Calculated properties

1. ErS (Fm-3m): r2SCAN shear modulus G 50.5 GPa, modulus of elasticity in tension 131 GPa, ν 0.30, density 8.23 g/cm³, bulk modulus −V(∂P/∂V) 110 GPa, universal elastic anisotropy index 3.5; vs experiment: density = 8.38 g/cm³, bulk modulus = 101.5 GPa (static compression)
2. C7H8KNO3 (No. 14): r2SCAN+rVV10 shear modulus G 7.5 GPa, modulus of elasticity in tension 19.5 GPa, ν 0.30, density 1.63 g/cm³, bulk modulus −V(∂P/∂V) 16.3 GPa, universal elastic anisotropy index 1.4
3. Ta4C3 (No. 12): r2SCAN shear modulus G 159 GPa, modulus of elasticity in tension 405 GPa, ν 0.27, density 14.6 g/cm³, bulk modulus −V(∂P/∂V) 292 GPa, universal elastic anisotropy index 0.12
4. LiFe3PdAl5 (No. 160): PBEsol shear modulus G 79 GPa, modulus of elasticity in tension 201 GPa
5. Ba2Ca2Bi3 (No. 12): r2SCAN+rVV10 shear modulus G 15.4 GPa, modulus of elasticity in tension 39.1 GPa, ν 0.27, density 5.80 g/cm³, bulk modulus −V(∂P/∂V) 26.5 GPa, universal elastic anisotropy index 1.0
6. Cs2Th3Te6 (No. 12): r2SCAN+rVV10 shear modulus G 13 GPa, modulus of elasticity in tension 33 GPa
7. Ti2FeRh (No. 123): r2SCAN shear modulus G 77.2 GPa, modulus of elasticity in tension 202 GPa, ν 0.31, density 7.55 g/cm³, bulk modulus −V(∂P/∂V) 174 GPa, universal elastic anisotropy index 0.06
8. ScHf4Ir3Pt2Sn2Bi2Te (No. 44): r2SCAN shear modulus G 65 GPa, modulus of elasticity in tension 169 GPa